Ta3CoNi2C (Fd-3m) was studied in PBE, where its volume of the conventional unit cell equals 1453 Å³ and its number of formula units Z equals 16.

C9H8N4 (No. 4) was studied in r2SCAN+rVV10, where its cell volume (Z = 2) equals 393.5 Å³.

Within HSE06, ordered Sn0.5Ge0.5S2 (No. 82) is found to have a conventional cell volume of 323.3 Å³ and a number of atoms in the cell of 12.

Within SevenNet-l3i5 (machine-learned potential), BaCu2In (No. 51) is found to have a unit cell volume of 191.0 Å³ and a number of formula units Z of 2.

AuNiAl4 (No. 66) was studied in PBEsol, where its cell volume V equals 367.8 Å³ and its number of formula units Z equals 4.

SrTaNO2 (Ima2) was studied in r2SCAN, where its cell volume V equals 261.8 Å³ and its number of formula units Z equals 4.

TaMoN2 (P-6m2) was studied in r2SCAN, where its unit-cell volume equals 41.80 Å³ and its number of formula units Z equals 1.

Within PBEsol, MgYAlGe2 (P3m1) is found to have a volume of the conventional unit cell (5 atoms) of 106.5 Å³.

β-magnesium arsenide (No. 164) was studied in AM05, where its unit cell volume equals 105.3 Å³ and its number of atoms in the cell equals 5.

Within GFN1-xTB (tight binding), AlB7N8 (No. 44) (remark: doubtful: it relaxed to a cell whose proportions differ from the given one's by over 8%) is found to have a conventional cell volume (32 atoms) of 344.8 Å³ and a volume per atom of 10.78 Å³.

Sn2Ge3 (No. 74) was studied in GFN1-xTB (tight binding), where its cell volume equals 547.4 Å³ and its number of formula units Z equals 4.

scheelite strontium tungstate was studied in HSE06, where its unit cell volume equals 357.6 Å³ and its number of atoms in the cell equals 24.

Within PBEsol, NaSn5 (No. 113) is found to have a cell volume (12 atoms) of 346.4 Å³.

Within r2SCAN, Pd2AuBi (No. 225) is found to have a unit cell volume (Z = 4) of 291.4 Å³.

LiSbSe2 (No. 166) was studied in vdW-DF3-opt1, where its conventional cell volume (hexagonal axes, 12 atoms) equals 270.2 Å³.

Si3GePb2 (F222) was studied in r2SCAN, where its unit-cell volume equals 526.9 Å³ and its number of formula units Z equals 4.

Within r2SCAN, Ge5SSe3Te (No. 160) is found to have a cell volume V (hexagonal axes) of 721.6 Å³, a number of formula units Z of 3 and a volume per atom of 24.05 Å³.

B2 TiPd (Pm-3m) was studied in PBE, where its unit cell volume equals 31.97 Å³ and its number of formula units Z equals 1.

Within r2SCAN, WZr2TiN4 (Pmm2) is found to have a unit cell volume (8 atoms) of 86.43 Å³ and a volume per atom of 10.80 Å³.

Within rigid-ion Morse (force field), Ba2TiSnO6 (No. 225) is found to have a cell volume (Z = 4) of 536.0 Å³.

MgSnO2 (No. 74) was studied in r2SCAN+D3(BJ), where its cell volume V (16 atoms) equals 260.5 Å³.

In2SnS (No. 122) was studied in PBEsol+D3, where its volume of the unit cell equals 473.8 Å³ and its number of atoms in the cell equals 16.

WIr2Ag (P4/mmm) was studied in r2SCAN, where its volume of the conventional unit cell (Z = 1) equals 61.56 Å³.

Cd2SnS4 (I-42m) was studied in LDA, where its unit cell volume equals 340.9 Å³ and its number of formula units Z equals 2.

Ni5Al4Ge (No. 123) was studied in MS-B86bl, where its cell volume equals 119.9 Å³ and its number of atoms in the cell equals 10.

Within PBEsol, InZnAlO4 (No. 160) is found to have a unit cell volume (hexagonal axes) of 247.9 Å³ and a number of atoms in the cell of 21.

Within MACE-MPA-0 (machine-learned potential), Li2ScO6Cl (No. 148) is found to have a unit-cell volume (hexagonal axes, Z = 3) of 293.6 Å³ and a volume per atom of 9.786 Å³.

Ir5Ru3 (P4/mmm) was studied in SevenNet-l3i5 (machine-learned potential), where its unit cell volume equals 114.3 Å³ and its number of atoms in the cell equals 8.

Within EAM (force field), AlAg2 (No. 139) (remark: doubtful: it relaxed to a cell whose proportions differ from the given one's by over 8%) is found to have a unit-cell volume of 105.0 Å³, a number of formula units Z of 2 and a volume per atom of 17.50 Å³.

Au2SnBi (No. 8) was studied in PBEsol, where its unit-cell volume (32 atoms) equals 762.5 Å³.

Bi2Hg3S2Cl8 (No. 12) was studied in PBE, where its volume of the conventional unit cell equals 857.1 Å³ and its number of formula units Z equals 2.

chalcopyrite cadmium germanium arsenide was studied in r2SCAN, where its volume of the conventional unit cell (Z = 4) equals 404.2 Å³ and its volume per atom equals 25.26 Å³.